FeMnB2 [Amm2], double counting: fixed, bands: pbesol, kelvin: 600 / PBEsol+DMFT at 600 K with a fixed double counting / DMFT magnetic-ion character of the band-edge states (lesser of the two edge values, 0 if there is no gap or a broad band defines it) 0.00 %
Al2Bi2SrO7 [R32] / r2SCAN meta-GGA / highest lattice vibrational frequency 949 1/cm / frequency of the uppermost LO branch as q → 0 949 1/cm / average phonon frequency ⟨ω⟩ 361 1/cm / Debye temp. (from avg. phonon frequency) 692 K / largest frequency gap in the phonon band structure 114 1/cm / zero-point energy correction 67.1 meV/atom
IrLi2Si3 [P63/mmc] / r2SCAN meta-GGA / maximum ρλ over the transport axes 19.6 ×10⁻¹⁶ Ω m²
Y5Rh2Te [I4/mcm] / r2SCAN meta-GGA / absorptive part ε2 of the interband dielectric function averaged from 800 to 2500 nm 34
CeHI2 [P63/mmc] / rVV10 / V/N 29.1 A^3/atom
La5Te4S [I4/mmm] / r2SCAN+rVV10 / principal component of the electric field gradient at the sulfur site -3.80 ×10²¹ V/m² / EFG asymmetry parameter η at the S site 0.00 / unsigned quadrupole coupling constant (QCC) of S 6.38 MHz / highest zero-field quadrupole resonance frequency of the S nuclei 3.19 MHz
ScY2B6 [Pbam] / r2SCAN meta-GGA / nearest-neighbour B–B distance 1.75 angstrom / first-neighbor distance r(Sc–B) 2.46 angstrom / first-neighbor distance r(Y–B) 2.67 angstrom
In3GaP3Sb [R3m], -3% uniaxial strain along [1-100] / r2SCAN meta-GGA / unit-cell parameter a 4.135 angstrom / lattice parameter c 41.47 angstrom / D_calc 5.001 g cm⁻³ / ⟨dNN⟩ 2.504 angstrom / minimum distance from Sb to its nearest neighbors 2.585 angstrom / maximum first-shell bond length around antimony 2.826 angstrom
InHgCsF6 [P312] / r2SCAN meta-GGA / computed lowest direct band-gap energy E_dir 3.705 eV
HfGaAlMgO6 [R3] / GGA-PBEsol / incompressibility 188 GPa
CdMgSi2As4 [I-4] / r2SCAN + spin-orbit coupling / intrinsic σ/τ at 900 K 0.00049 ×10¹⁸ per Ω m s
Cd4S2SeTe [R3m], +1.5% uniaxial deformation along [1-100], cell otherwise fixed / HSE06 hybrid DFT / computed band gap Eg 0.74 eV